Q: What does DFT (r2SCAN) give for VCrAs2 (Pmc2_1, #26)?
A: The daylight transmittance at a film thickness of 200 nm is 0.00 %, the plasmonic figure of merit −ε′/ε″ at 555 nm is 0.00, the 555 nm reflectivity is 43 % and the ΔR between polarizations at 555 nm is 4 points.